Simulation summary

Within DFT-r2SCAN, Ti6H in P-31m is found to have a density of 4.54 g/cm³, an energy above competing phases of 61 meV/atom, a cohesive energy of 4.41 eV/atom and a states at Fermi level of 1.11 per eV per atom. Within r2SCAN+rVV10, Rb5K2Te3 in I4/mmm is found to have a density of 2.81 g/cm³, a cohesive energy of 2.40 eV/atom and a states at Fermi level of 0.088 per eV per atom. RbLaO2 in R-3m was studied in DFT-r2SCAN, where its density equals 5.38 g/cm³, its energy above competing phases equals -117 meV/atom and its cohesive energy equals 5.42 eV/atom. TlAgCdTe2 in I-4m2 was studied in r2SCAN+rVV10, where its density equals 7.62 g/cm³, its energy above competing phases equals 40 meV/atom and its cohesive energy equals 2.67 eV/atom. TcOF2 in I4/mcm was studied in r2SCAN+rVV10, where its density equals 4.56 g/cm³, its energy above competing phases equals 112 meV/atom and its cohesive energy equals 4.84 eV/atom. Within r2SCAN+rVV10, CsIr2B2 in I4/mmm is found to have a density of 8.82 g/cm³, an energy above competing phases of -72 meV/atom, a cohesive energy of 5.97 eV/atom and a states at Fermi level of 0.27 per eV per atom. Gd2MgSiO6 in P21/c was studied in DFT-r2SCAN, where its density equals 7.30 g/cm³, its energy above competing phases equals 53 meV/atom and its cohesive energy equals 6.54 eV/atom. Within DFT-r2SCAN, Li2PdP in P63/mmc is found to have a density of 4.39 g/cm³, an energy above competing phases of 10 meV/atom, a cohesive energy of 3.38 eV/atom and a states at Fermi level of 0.39 per eV per atom. Li3Pd2Bi2 in R3m was studied in DFT-r2SCAN, where its density equals 8.17 g/cm³, its energy above competing phases equals 5 meV/atom, its cohesive energy equals 3.00 eV/atom and its states at Fermi level equals 0.38 per eV per atom. Within DFT-r2SCAN, CsNi(CN)3 in C2 is found to have a density of 2.50 g/cm³, an energy above competing phases of 137 meV/atom and a cohesive energy of 5.37 eV/atom. TlTaO2I2 in P4/mmm was studied in r2SCAN+rVV10, where its density equals 7.38 g/cm³, its energy above competing phases equals 145 meV/atom and its cohesive energy equals 4.90 eV/atom. Ta6Ni8Be15 in Fm-3m was studied in DFT-r2SCAN, where its density equals 9.35 g/cm³, its energy above competing phases equals -70 meV/atom, its cohesive energy equals 5.32 eV/atom and its states at Fermi level equals 0.31 per eV per atom. TbAl2 (terbium dialuminide) in P6/mmm was studied in DFT-r2SCAN, where its density equals 5.61 g/cm³ and its states at Fermi level equals 0.381 per eV per atom. In the lab, TbAl2 (Fd-3m) shows a density of 5.807 g/cm³ (X-ray density). Within r2SCAN+rVV10, LiPa3Sb5 in P63/mcm (spin polarisation off) is found to have a density of 9.78 g/cm³, a cohesive energy of 4.66 eV/atom and a states at Fermi level of 1.818 per eV per atom. Within DFT-r2SCAN, TlBH4 in F-43m is found to have a density of 4.66 g/cm³, an energy above competing phases of 8 meV/atom and a cohesive energy of 3.01 eV/atom. Within DFT-r2SCAN, NiCrS2 in P-3m1 is found to have a density of 5.00 g/cm³, an energy above competing phases of 65 meV/atom, a cohesive energy of 4.24 eV/atom and a states at Fermi level of 0.30 per eV per atom.